At the DFT-r2SCAN level, monoclinic C3OS2Y6 (C2/m) shows a principal EFG component Vzz at the O site of -0.42 ×10²¹ V/m², an EFG asymmetry (O) of 0.92, a modulus of the oxygen nuclear quadrupole coupling e²Qq/h of 0.261 MHz, a highest NQR transition frequency for O of 0.070 MHz, a principal EFG component Vzz at the S site of 0.49 ×10²¹ V/m² and an EFG asymmetry (S) of 0.70.
According to r2SCAN+U+rVV10, monoclinic Cl6CrRbTl2 (P21/c) has a principal EFG component Vzz at the Rb site of 3.22 ×10²¹ V/m², an EFG asymmetry (Rb) of 0.64, a modulus of the rubidium nuclear quadrupole coupling e²Qq/h of 10.4 MHz, a highest NQR transition frequency for Rb of 5.55 MHz, a principal EFG component Vzz at the Tl site of 3.01 ×10²¹ V/m² and an EFG asymmetry (Tl) of 0.29.
At the DFT-r2SCAN level, monoclinic Cr2K3MnSe6 (C2/m) shows a principal EFG component Vzz at the Mn site of 3.20 ×10²¹ V/m², an EFG asymmetry (Mn) of 0.30, a modulus of the manganese nuclear quadrupole coupling e²Qq/h of 25.5 MHz, a highest NQR transition frequency for Mn of 7.52 MHz, a principal EFG component Vzz at the Cr site of -1.06 ×10²¹ V/m² and an EFG asymmetry (Cr) of 0.78.
At the DFT-r2SCAN level, double perovskite Ba2CaIrO6 shows a principal EFG component Vzz at the Ba site of 0.43 ×10²¹ V/m², an EFG asymmetry (Ba) of 0.00, a modulus of the barium nuclear quadrupole coupling e²Qq/h of 2.47 MHz, a highest NQR transition frequency for Ba of 1.23 MHz, a principal EFG component Vzz at the Ca site of 0.00 ×10²¹ V/m² and a principal EFG component Vzz at the O site of 6.55 ×10²¹ V/m².
According to DFT-r2SCAN, tetragonal AlCo2Fe2GaTi2 (P-4m2) has a principal EFG component Vzz at the Fe site of 0.009 ×10²¹ V/m², an EFG asymmetry (Fe) of 0.89, a principal EFG component Vzz at the Co site of 0.19 ×10²¹ V/m², an EFG asymmetry (Co) of 0.88, a modulus of the cobalt nuclear quadrupole coupling e²Qq/h of 1.93 MHz and a highest NQR transition frequency for Co of 0.379 MHz.
At the DFT-r2SCAN level, HfZr2Mn9 (P3m1) shows a principal EFG component Vzz at the Hf site of -4.03 ×10²¹ V/m², an EFG asymmetry (Hf) of 0.24, a modulus of the hafnium nuclear quadrupole coupling e²Qq/h of 329 MHz and a highest NQR transition frequency for Hf of 70.0 MHz.
At the DFT-r2SCAN level, tetragonal NZr2 (I41/amd) shows a principal EFG component Vzz at the Zr site of 10.2 ×10²¹ V/m², an EFG asymmetry (Zr) of 0.61, a modulus of the zirconium nuclear quadrupole coupling e²Qq/h of 43.6 MHz, a highest NQR transition frequency for Zr of 12.3 MHz, a principal EFG component Vzz at the N site of 0.39 ×10²¹ V/m² and an EFG asymmetry (N) of 0.00.
According to DFT-r2SCAN, triclinic As26Ga27N (P1) has a principal EFG component Vzz at the N site of 0.41 ×10²¹ V/m², an EFG asymmetry (N) of 0.82, a modulus of the nitrogen nuclear quadrupole coupling e²Qq/h of 0.204 MHz and a highest NQR transition frequency for N of 0.195 MHz.